We ran PBEsol on a sheet of TiSn3Se8 (+1.5% uniaxial strain in its plane, at right angles to a shortest lattice vector, other dimensions held) and found that its work function is 5.75 eV.
When the ZrNb3 (331) surface (space group #225) is calculated with r²SCAN, the work function is 3.87 eV.
We ran r²SCAN on the (0001) surface of Sc2MgO (space group R-3m) (ending in Mg over Sc) and found that its work function is 3.84 eV.
When the NiCu2ZnGa (110) surface (space group #107) (no spin) is calculated with r²SCAN, the work function is 4.83 eV.
When the Ta5Nb5Mo2 (30-1) surface (space group #12) is calculated with r²SCAN, the work function is 4.64 eV.
We ran r²SCAN on the ScZr3N (110) surface (space group #221) (top layer half a layer of ScZrN, then 2 Zr) and found that its work function is 3.30 eV.
We ran r2SCAN+rVV10 on the (112) surface of CaAg6Ge2 (space group P4/mmm) and found that its work function is 4.33 eV.
When the Hf5MnFe4 (110) surface (space group #123) (6.6 Å film) is calculated with r²SCAN, the work function is 4.49 eV.
We ran r²SCAN on the (012) surface of MoCoP (space group Pnma) and found that its work function is 4.33 eV.
When the (10-10) surface of YNiSn (space group P-62m) (18.7 Å film) is calculated with r2SCAN+rVV10, the work function is 3.37 eV.
We ran r²SCAN on the kappa-Hf9Mo4Ge (11-20) surface and found that its work function is 3.44 eV.
When a (0001) thin film of CaAu3Zn3 (about 10 Å thick (on the ordered crystal's own axes), with Sr for the outermost Ca) is calculated with r²SCAN, the work function is 2.88 eV.
When a (100) thin film of MgHfZn (about 8 Å thick, with Cd for the outermost Mg) is calculated with HSE12s (remark: doubtful: this k-mesh is coarse for a metal), the work function is 3.64 eV.
When the (101) surface of Ta2Co (space group I4/mcm) (ending in Ta over Co) is calculated with r²SCAN, the work function is 4.32 eV.
When the Zr9S (131) surface (space group #70) is calculated with r²SCAN, the work function is 3.40 eV.
We ran r2SCAN+rVV10 on a (111)-oriented surface of BiNiO3 (bismuth nickel oxide) (space group #14) and found that its work function is 5.65 eV.